Simulation summary

Calculations on chalcopyrite BeGeAs2 with DFT (r2SCAN) yield a powder SHG coefficient of 45.7 pm/V, a maximum SHG coefficient d for parallel pump and harmonic polarizations of 62.4 pm/V and a Miller's rule coefficient Δ of 0.044 pm/V.
With r²SCAN+rVV10, we obtain for Tl3TmY2Te6 [C2/m] a NN Tm–Te separation of 3.05 Å, a NN Y–Te separation of 3.08 Å and a NN Tl–Te separation of 3.42 Å.
Calculations on Co2AlSi2 [P-3m1] (biaxially strained by +1.5% in the (10-10) plane, cell otherwise fixed) with hybrid DFT (HSE06) yield a lowest optical phonon frequency at Γ (imaginary shown as negative) of 217.4 cm⁻¹.
Calculations on YMnAl [Imma] with DFT (r2SCAN) yield an Y 4d orbital occupancy per atom of 2.2, an occupied Y 4d band centre relative to EF of -1.63 eV, a Mn 3d orbital occupancy per atom of 5.5, an occupied Mn 3d band centre relative to EF of -3.07 eV, an Al 3p orbital occupancy per atom of 2.6 and an occupied Al 3p band centre relative to EF of -2.40 eV.